crystal & space group & system & functional & remark & result \\
\hline
glassy Al$_{40}$O$_{60}$ & - & Ca$_{\mathrm{i}}$ defect, mean over sites & HSE06 hybrid DFT & this method failed its lab check; a learned potential made the glass; the carrier often lies away from the defect & E(+2/+1) - E$_{VBM}$ 4.78 eV; E$_{CBM}$ - E(+2/+1) 0.68 eV; E(+2/0) - E$_{VBM}$ 4.62 eV; E$_{CBM}$ - E(+2/0) 0.84 eV \\
LaMo$_2$O$_6$ & Pc, #7 & - & r²SCAN+U & - & calculated direct band gap 1.03 eV \\
Sr$_3$Fe$_2$O$_5$Br$_2$ & I4/mmm, #139 & - & r²SCAN+U+rVV10 & - & mean on-site force constant Φ$_{ii}$ of Sr 109 N/m; mean on-site force constant Φ$_{ii}$ of Fe 269 N/m; mean on-site force constant Φ$_{ii}$ of O 162 N/m; mean on-site force constant Φ$_{ii}$ of Br 61 N/m \\
ScNi$_3$Ge$_2$ & P6/mmm, #191 & - & r2SCAN meta-GGA & - & ε″ (interband, 3 eV) 14; ε″ (interband, 5 eV) 10 \\
V3Se4 & C2/m & (40-1) surface, ending in Se over VSe (out of VSe2) and V and, on the other side, ending in Se (out of VSe2) over V, Se and V & r2SCAN meta-GGA & - & mean E$_{surf}$ 0.86 J m⁻²; tensile surface stress averaged over both faces and all in-plane directions 0.3 N/m \\
ScGe$_2$SbTe$_5$ & P3m1, #156 & - & rev-vdW-DF2 & - & mean atomic volume 29.1 Å^3/atom \\
Pa$_3$Ru$_7$P$_4$ & C2/m, #12 & (20$\bar{1}$) surface plane & r2SCAN meta-GGA & - & surface energy 1.82 J m⁻² \\
Zr$_3$Cu$_4$SiGe & P$\bar{6}$, #174 & - & PET-OMAD-S (machine-learned potential) & - & single-crystal elastic constant C44 101.0 GPa; isotropic Poisson ratio (VRH) 0.277; polycrystalline longitudinal sound velocity 5.500 km s⁻¹; transverse elastic wave velocity in the polycrystal 3.053 km s⁻¹; Debye characteristic temperature from elastic data 408.0 K \\
RbCO3 & R-3c & - & HISS & - & bulk modulus B 15 GPa \\
C16H19NO3S & P1 & - & r²SCAN+rVV10 & - & n-type DOS effective mass 6.6 m_0; conduction-band effective DOS at room temperature 4.3e+20 cm⁻³; ΔE to next CB 0.02 eV; hole mass 10 m_0; valence band DOS mass 11 m_0; valence-band effective DOS at room temperature 9.4e+20 cm⁻³ \\
V2O3 & P1 & - & r²SCAN+U & - & electron effective mass m* 24.00 m_0 \\
Ba3NiOs2O9 & P-3m1 & - & r²SCAN+U & - & ab-plane effective electron mass 3.6 m_0 \\
Al$_{0.4375}$Ga$_{0.5625}$N–Al$_{0.6875}$Ga$_{0.3125}$N heterointerface on GaN(0001) & - & - & HSE06 with spin–orbit coupling & this method failed a lab check: barrier for holes & valence band step from the second layer to the first layer 0.125 eV \\
Pd5AlTe & P4/mmm & - & r2SCAN meta-GGA & - & density of states at the Fermi level with spin-orbit coupling 0.47 per eV per atom \\
CrTiVTe$_4$ & Cm, #8 & - & r2SCAN meta-GGA & - & net magnetic moment μ 1.00 μ_B/atom \\
NbCoB$_3$ & Cmcm, #63 & - & r2SCAN meta-GGA & - & CIELAB lightness 79; redness (a*) 1; yellowness (b*) 4; colour coordinate C* (CIELAB) 4 \\
Ca$_5$Zn$_6$ & Cmmm, #65 & - & r2SCAN meta-GGA & - & n(Zn 3d) per atom summed over filled states 10; normalized first moment of the occupied Zn 3d projected density of states about E$_F$ -7.34 eV \\
Ca$_6$Au$_5$Sb & Immm, #71 & - & r2SCAN meta-GGA & - & width of the photon-energy range with hyperbolic dispersion 0.00 eV; absorptive part ε$_2$ of the interband dielectric function averaged from 800 to 2500 nm 26 \\
Y2PdAuAl4 & Amm2 & - & r2SCAN meta-GGA & - & calculated VBM–CBM gap 0.00 eV \\
RuCu$_7$H$_6$ & Fm$\bar{3}$m, #225 & - & r2SCAN meta-GGA & - & G 44 GPa; Young's modulus of elasticity 121 GPa \\
Pd3GaO6 & Cmmm & - & r2SCAN meta-GGA & - & maximum integrated spin magnetization within an atomic sphere 0.21 μ_B \\
BaSe3 & P-421m & - & r²SCAN+rVV10 & - & electron effective mass m* 0.57 m_0 \\
FeCo$_2$ & P4/mmm, #123 & - & r2SCAN meta-GGA & - & calculated density 8.54 g/cm³; ΔE vs. competing phases 13 meV/atom; atomisation energy per atom 4.84 eV atom⁻¹; electronic density of states at the Fermi level N(E$_F$) 0.72 per eV per atom \\
Cs2KMoF6 & Fm-3m & - & r²SCAN+U & - & linear pressure coefficient of E$_g$ 102 meV/GPa; calculated band gap volume deformation potential -3.90 eV; calculated derivative of the smallest direct gap with respect to ln V -4.20 eV; logarithmic volume derivative of the magnetic moment 0.01; bulk modulus −V(∂P/∂V) 38.4 GPa \\